Calculated properties

At the MPB, on r2SCAN with the gap of HSE06 level, In2Zn3Se6 (space group R3) shows a least pitch of two waveguides at 1550 nm of 1559 nm.
According to MPB, on r2SCAN with the gap of HSE06, Mo5Si2N4Te6S2 (space group P3) has a least pitch of two waveguides at 1550 nm of 932 nm.